## silicon(IV) sulfide (SiS2) (space group #14), (100) surface
r²SCAN+rVV10 results
semilocal electron affinity χ = E_vac − E_C: 3.39 eV
semilocal ionisation potential IP = E_vac − E_V: 6.75 eV

## BaCaPb (space group Pnma), (100) surface
r²SCAN+rVV10 results
remark: about 0.6 eV more on a face of like energy
semilocal electron affinity χ = E_vac − E_C: 1.70 eV
semilocal ionisation potential IP = E_vac − E_V: 2.18 eV

## Ba2SeO5 (space group I4mm), (100) surface
r²SCAN results
remark: a learned potential puts a cut that couldn't be used 0.15 J/m² lower
semilocal electron affinity χ = E_vac − E_C: 3.12 eV
semilocal ionisation potential IP = E_vac − E_V: 5.87 eV

## Sc4O4Se3 (space group #38), (100) surface
r²SCAN+rVV10 results
remark: a learned potential puts a cut that couldn't be used 0.12 J/m² lower; the crystal distorts in a learned potential
semilocal electron affinity χ = E_vac − E_C: 4.20 eV
semilocal ionisation potential IP = E_vac − E_V: 5.09 eV